Calculations on the (001) face of Mn3Sn2 (Pnma) with the study of adsorption in BEEF-vdW (on RPBE's structures) yield a BEEF-vdW ensemble spread of the O* binding energy of 0.25 eV.